{"formula": "Mo₄SiC₂P", "sg": "P6̄m2", "xc": "rVV10", "conventional cell volume (Z = 1) [Å³]": 104.7, "volume per atom [Å³]": 13.09}
{"formula": "Ni₄PtMn₃", "sg": "Cmmm", "xc": "r2SCAN", "cell volume V [Å³]": 198.8, "number of formula units Z": 2}
{"formula": "Ga₃PdPt₂Mg₃", "sg": "P6̄2m", "xc": "r2SCAN", "volume of the unit cell (9 atoms) [Å³]": 151.2}
{"formula": "Hf₅ScN₆", "sg": "C2/m", "xc": "r2SCAN", "cell volume (Z = 2) [Å³]": 276.2}
{"formula": "La2WC2", "sg": "P42/mnm", "xc": "r2SCAN", "unit cell volume [Å³]": 363.6, "number of atoms in the cell": 20}
{"formula": "wurtzite-kesterite CZGSe", "xc": "r2SCAN", "cell volume V [Å³]": 348.5, "number of atoms in the cell": 16}
{"formula": "β-caesium sulphate", "xc": "vdW-DF2", "unit-cell volume [Å³]": 597.8, "number of atoms in the cell": 28, "volume per atom [Å³]": 21.35}
{"formula": "HgTl₂S₂", "sg": "P1̄", "xc": "r2SCAN", "conventional cell volume (5 atoms) [Å³]": 147.6}
{"formula": "PtNiTe2", "sg": "R3m", "xc": "PET-OMAD-S (machine-learned potential)", "volume of the unit cell (hexagonal axes, 12 atoms) [Å³]": 250.8}
{"formula": "eta-Ti3N2", "sg": "R-3m", "xc": "OFR2", "unit-cell volume (hexagonal axes, Z = 3) [Å³]": 165.7}
{"formula": "InCdLiSe₃", "sg": "Cm", "xc": "LDA", "cell volume V [Å³]": 307.0, "number of atoms in the cell": 12}
{"formula": "Ni₂RuW", "sg": "I4/mmm", "xc": "LDA", "conventional cell volume [Å³]": 96.61, "number of formula units Z": 2, "volume per atom [Å³]": 12.08}
{"formula": "gallium antimonide (GaSb)", "sg": "Pbam", "xc": "r2SCAN+rVV10", "volume of the unit cell (16 atoms) [Å³]": 465.4}
{"formula": "SnPbMg2Se2Te2", "sg": "P3m1", "xc": "SCAN", "cell volume [Å³]": 254.0, "number of atoms in the cell": 8}
{"formula": "GaInSSe", "sg": "P3m1", "xc": "LDA", "conventional cell volume [Å³]": 191.5, "number of formula units Z": 2, "volume per atom [Å³]": 23.93}
{"formula": "In4TeSeS2", "sg": "P3m1", "xc": "PBE+D3(BJ)", "unit cell volume (8 atoms) [Å³]": 235.0}